First-principles data

According to DFT-r2SCAN, ZnCo$_2$Ga (Fm-3m) has a unit cell volume (Z = 4) of 182.5 Å³ and a volume per atom of 11.41 Å³.

At the SevenNet-0 (machine-learned potential) level, Mg$_2$OS (Pmmn) shows a unit-cell volume (8 atoms) of 116.3 Å³.

At the PET-OMat-S (machine-learned potential) level, Zr3PtGa5 (P-62m) shows a volume of the conventional unit cell (Z = 1) of 160.7 Å³.

At the PET-OMat-S (machine-learned potential) level, YRuGa (P-62m) shows a unit cell volume (Z = 3) of 169.1 Å³.